Computed values

We ran HISS on PrKO<sub>2</sub> (space group No. 166) and found that its max. atomic spin moment m<sub>s</sub> is 1.908 Bohr magnetons.